crystal  symmetry  theory  remark  result
CsHgBe₂F₈  C2/m, monoclinic  r²SCAN  -  maximum spin moment within an atomic sphere 0.30 μB
Cs$_3$SO$_4$Cl  No. 215  MGGAC  doubtful  hole conductivity effective mass (directional harmonic mean) 6.917 mₑ